Simulation summary

| formula | space group | functional | result |
|---|---|---|---|
| NaAg2InF8 | #97 | HSE06 | theoretical min. direct gap 3.15 eV |
| rhodochrosite (manganous carbonate) | - | PBE0 | theoretical min. direct gap 6.44 eV |
| SrPt3O6 | #65 | HSE06 | theoretical min. direct gap 0.95 eV; theoretical band-gap energy (incl. SOC) 0.88 eV; theoretical smallest same-k valence-to-conduction gap with SOC 0.91 eV |
| RbGdCl4 | #2 | r²SCAN+rVV10 | theoretical min. direct gap 3.93 eV |